First-principles data

With GGA-PBEsol, we obtain for intermetallic TaMoRu₃Rh₃ [P6̄m2] a stiffness matrix element C33 of 588.7 GPa, a stiffness matrix element C44 of 150.4 GPa, a Poisson's ratio (Hill) of 0.276, a longitudinal sound speed in the polycrystalline material of 6.314 km/s, a transverse elastic wave velocity in the polycrystal of 3.513 km/s and a Debye characteristic temperature from elastic data of 483.2 K. Calculations on TiSnS2Se2 [P-3m1] with r2SCAN+rVV10 yield a stiffness matrix element C33 of 34.01 GPa, a stiffness matrix element C44 of 8.11 GPa and a Poisson's ratio (Hill) of 0.251.